First-principles data

Crystal, Space group, Functional, Remark, Magnetic moment [μB per formula unit]
corundum-type Ti2O3, -, r²SCAN0, in its own antiferromagnetic order, 0.00
BaI2, Fd-3m, r²SCAN, -, 0.00
Y2CuAl3, R-3m, r²SCAN, -, 0.00
BaMn2Sb2, I4/mmm, r²SCANh, in its own antiferromagnetic order, 0.00
Mg2TaO3(BO3), Cmcm, r²SCAN, -, 0.00
C7H12N2Cl2, C2/m, r²SCAN+D4, -, 0.00
Zr3WN6, Ia-3, r²SCANh, -, 0.00
Ti7B3, Pmn21, r²SCAN, -, 0.00
IrCo3GeSi3, Pm, r²SCAN, another spin order may be lower, 1.31
Sc4InN3, P63/mmc, r²SCAN+rVV10, -, 0.00
Na3Ce2ScS6, C2/m, r²SCAN, -, 2.00
LiTi2V3O12, Cmcm, GGA-PBEsol, -, 0.00
LiGaSi2O6, Ibam, r²SCAN, -, 0.00
LiZnN, P4/nmm, rev-vdW-DF2, -, 0.00
Ta3WSe2S6, Imm2, rev-vdW-DF2, -, 0.00
ScNiP, P63/mmc, r²SCAN, -, 0.00
NaCu3ZrS4, P-43m, r²SCAN+rVV10, -, 0.00
Tl2PdTe2, Pbam, r²SCAN+rVV10, -, 0.00
CrZr27Te26, Amm2, r²SCAN, -, 6.65
NiGe2, Cmcm, r²SCAN, -, 0.00
AgHgF3, R3c, r²SCAN, -, 0.00
La2FeScO6, R-3, WC, other calculations of this phase find no net moment, 4.85
Cs2SnSb2S6, P-3, r²SCAN+rVV10, -, 0.00
ZrNbMn2, P4/mmm, r²SCAN, other calculations of this phase find no net moment, 3.17
ScAl2N3, Cmc21, HSE, -, 0.00
westerveldite (FeAs), -, rev-vdW-DF2, -, 0.00
Cs3Ag3As2, R-3m, r²SCAN+rVV10, -, 0.00
Ti2TcCo, Fm-3m, r²SCAN, -, 0.00
Er2Mn2Fe15, P63/mmc, r²SCAN, 4f moments left out; the magnetic order is undecided, 44.79
MgNiIr4Ga2, P4/mmm, r²SCAN, -, 2.02
CoNiCu2, R-3m, GGA-PBEsol, another spin order may be lower, 1.82
V2CdCl6, C2/m, r²SCAN, not the ground state, 6.00